DFT results

| formula | space group | theory | remark | result |
|---|---|---|---|---|
| LaPtI | P-3m1 | MACE-MPA-0+D3(BJ) (machine-learned potential) | - | unit-cell volume (Z = 2) 191.8 Å³ |
| NbW3C4 | Fmm2 | DFT (PBEsol) | - | cell volume V (Z = 4) 336.7 Å³ |
| AgCsSi2 | P42/mmc | AM05 | doubtful: it relaxed to a cell whose proportions differ from the given one's by over 8% | cell volume V (8 atoms) 423.9 Å³; volume per atom 52.99 Å³ |
| ZnPd2Ag | Fm-3m | HSE06 hybrid DFT | - | volume of the unit cell 244.6 Å³; number of atoms in the cell 16 |
| LaCO3F | P-62m | SevenNet-0 (machine-learned potential) | - | unit-cell volume (18 atoms) 228.6 Å³ |
| AgPt3O | P21/c | r2SCAN meta-GGA | - | volume of the unit cell 1166 Å³; number of atoms in the cell 80 |
| ordered SrHf0.5Ti0.5O3 | Fm-3m | DFT (PBEsol) | doubtful: the cells may differ in a second way, such as a distortion that only some of them made, so their differences needn't come from the stated change | unit cell volume 510.8 Å³; number of atoms in the cell 40 |
| SO2 | Aea2 | r²SCAN+D3(BJ) | - | unit cell volume (12 atoms) 202.5 Å³ |
| In2AlP2Sb | Imm2 | DFT (PBE) | - | volume of the conventional unit cell (Z = 2) 329.5 Å³ |
| InSbO3 | R3m | DFT (PBEsol) | - | unit cell volume (hexagonal axes) 235.5 Å³; number of atoms in the cell 15; volume per atom 15.70 Å³ |
| Al2Sc4Lu2N | I4/mmm | r2SCAN meta-GGA | - | unit-cell volume 365.1 Å³; number of formula units Z 2 |
| D022 Al3V | - | PET-OMAD-S (machine-learned potential) | - | unit cell volume 115.1 Å³; number of atoms in the cell 8 |
| CuAu-type In0.5Ga0.5P | - | AM05 | - | cell volume V (4 atoms) 90.86 Å³ |
| SbO2IF8 | P21/c | r²SCAN+D3(BJ) | doubtful | cell volume V (Z = 4) 656.2 Å³ |
| Zn5SeTe4 | I-4m2 | HSE06 hybrid DFT | - | cell volume V 555.8 Å³; number of formula units Z 2; volume per atom 27.79 Å³ |
| beta-PbF2 | - | DFT (PBEsol) | - | unit cell volume 205.2 Å³; number of atoms in the cell 12 |
| Ga2Fe9Si | I4/mmm | PET-OMat-S (machine-learned potential) | - | cell volume V (24 atoms) 276.4 Å³ |
| Cd31TeSe24S8 | Cm | HSEsol | - | conventional cell volume (Z = 2) 3489 Å³; volume per atom 27.26 Å³ |
| AlBP2 | P3m1 | DFT (PBE) | - | unit cell volume 65.35 Å³; number of atoms in the cell 4 |
| MgTiPt2 | P4/mmm | r2SCAN meta-GGA | - | unit cell volume 61.84 Å³; number of formula units Z 1 |
| SnAg4Sc5 | P4/mmm | DFT (PBEsol) | - | unit cell volume (Z = 1) 198.8 Å³ |
| AuPt | P4/nmm | SG4 | - | unit cell volume (Z = 2) 63.63 Å³ |
| Zr2LaKO6 | Pmma | SevenNet-l3i5 (machine-learned potential) | - | unit-cell volume (20 atoms) 288.2 Å³ |
| tetragonal Cu2BaS2 | - | vdW-DF-cx | - | unit cell volume (10 atoms) 188.1 Å³ |
| Mg3Pt2PdGa3 | P-62m | HSE06 hybrid DFT | - | conventional cell volume 152.3 Å³; number of formula units Z 1; volume per atom 16.92 Å³ |
| ZrTaSi2 | Pmm2 | DFT (PBE) | - | volume of the unit cell (4 atoms) 67.83 Å³ |
| Ga3BNAs3 | Amm2 | BEEF-vdW | - | unit cell volume 290.7 Å³; number of formula units Z 2; volume per atom 18.17 Å³ |
| Zr4FeCo3 | I4/mmm | r2SCAN meta-GGA | - | unit-cell volume 262.8 Å³; number of formula units Z 2 |
| Fe3Mn2PdNi6 | Pmm2 | DFT (PBEsol) | doubtful | cell volume V (Z = 1) 133.4 Å³ |
| InRb2CsBr4 | P2/m | DFT (PBEsol) | - | volume of the unit cell 321.6 Å³; number of atoms in the cell 8; volume per atom 40.20 Å³ |
| MoScN3 | Pmc21 | PET-OMat-S+D3(BJ) (machine-learned potential) | - | volume of the conventional unit cell 117.5 Å³; number of atoms in the cell 10; volume per atom 11.75 Å³ |
| Ca15Sr2Ba | C2/m | r2SCAN meta-GGA | - | unit cell volume 1641 Å³; number of formula units Z 2 |